Calculated properties

Formula, Symmetry, Case, Theory, Remark, Result
Al3Fe3Si2, "P1, triclinic", (010) face, r2SCAN, -, r²SCAN adsorption energy E_ads of molecularly adsorbed NH3 -1.04 eV
WSc2O6, "P321, trigonal", -, HSE06, -, computed band gap Eg 4.6 eV
Ga2Au2CaSr, "P-3m1, trigonal", -, HSE06, -, lowest optical phonon frequency at Γ (imaginary shown as negative) 58.22 cm-1
BeFr2Te2, "Ibam, orthorhombic", -, r²SCAN+rVV10, -, EFG Vzz (Te) -16.0 ×10²¹ V/m²; EFG asymmetry parameter η at the Te site 0.44
VAlO4, "I-4, tetragonal", -, r2SCAN, -, minimum vanadium–oxygen bond distance d_min 1.70 angstrom; minimum aluminum–oxygen bond distance d_min 1.75 angstrom
K2LaIO6, Fm-3m, -, r²SCAN shifted to the HSE06 gap, -, long-wavelength refractive index 1.81; high-frequency relative permittivity 3.28; real part of the complex refractive index at 589 nm 1.84; V-number 44; energy at which direct absorption first reaches 1 per micrometre 5.24 eV; computed absorption onset energy minus bandgap 0.90 eV
Ni4HfSc, "F-43m, cubic", -, r2SCAN, -, shear modulus 86.3 GPa; E-modulus 222 GPa; Poisson's ratio 0.29; volumetric mass density 9.46 g/cc; bulk modulus of elasticity 176 GPa; universal anisotropy index A^U 0.19
MoWCu2Sr4O12, "P4/m, tetragonal", 300 K, r2SCAN, -, κL along a in a single 100 nm grain 2.1 W m⁻¹ K⁻¹; b-axis κph within one 100 nm crystallite 2.1 W m⁻¹ K⁻¹; lattice thermal conductivity along the c axis within a single 100 nm grain 1.7 W m⁻¹ K⁻¹
Sn4Pd3Sr2Ge, "P-4m2, tetragonal", Mössbauer hyperfine parameters of 119Sn, r2SCAN, -, site-averaged isomer shift δIS (CaSnO3 or SnO2 reference) 1.93 mm/s
CdHg2MgSe4, "I-42m, tetragonal", -, r²SCAN with spin–orbit coupling, "The undoped crystal's own electrons and holes change the coefficient by 10 μV/K or more up to 10¹⁸ per cm³ at 600 K and up to 10¹⁹ at 900 K, and the second set's often at heavier doping and lower temperature too. Those values, of which some even have their sign reversed, hang on the gap, and on giving electrons and holes the same relaxation time. r2SCAN usually makes a gap too narrow. HSE06 gives these bands a gap of 1.03 eV", undoped thermopower at 600 K with ∇T along a -395 μV K⁻¹; undoped thermopower at 900 K with ∇T along a -256 μV K⁻¹; intrinsic c-axis thermopower at 600 K -398 μV K⁻¹; intrinsic c-axis thermopower at 900 K -260 μV K⁻¹
Au(111) on Cu2HgGeS4(110), -, -, r²SCAN+rVV10, -, shortest interfacial contact distance 2.39 angstrom; interfacial dipole shift -0.356 eV
Tb2OCl3, "C2/m, monoclinic", -, r²SCAN+rVV10, -, volumetric mass density 5.60 g/cc; energy relative to the most stable decomposition products 2 meV/atom